Computed values

V_Al in ZnAlON [Pmc2₁] was studied in r2SCAN with HSE06 band edges (remark: further charges may be stable), where its transition level ε(1-/3+) measured from the VBM equals 1.04 eV, its transition level ε(1-/3+) measured down from the CBM equals 2.40 eV, its transition level ε(2-/1-) measured from the VBM equals 1.98 eV, its transition level ε(2-/1-) measured down from the CBM equals 1.46 eV, its transition level ε(3-/2-) measured from the VBM equals 3.09 eV and its transition level ε(3-/2-) measured down from the CBM equals 0.35 eV.
Within HSE, Cl on Se's site in CsTeSe3 [P21/c] (site 4e at 0.35 0.01 0.71) (remark: further charges may be stable) is found to have a transition level ε(1-/1+) measured from the VBM of 0.38 eV and a transition level ε(1-/1+) measured down from the CBM of 0.92 eV.
Within r2SCAN with HSE06 band edges, Sc_Ca in CaSc₂TiO₆ [R3] (remark: further charges may be stable; Its formation energy is below zero at every Fermi level, so either the crystal takes up this defect in bulk, or a competing phase that would limit it isn't listed) is found to have a transition level ε(0/1+) measured from the VBM of 4.10 eV and a transition level ε(0/1+) measured down from the CBM of 1.11 eV.
Within HSE, Si on C's site next to interstitial C in 4H-SiC [P63mc] (remark: Si_C–C_i(+2) has rearranged away from the named sites) is found to have a transition level ε(0/2+) measured from the VBM of 2.24 eV and a transition level ε(0/2+) measured down from the CBM of 0.90 eV.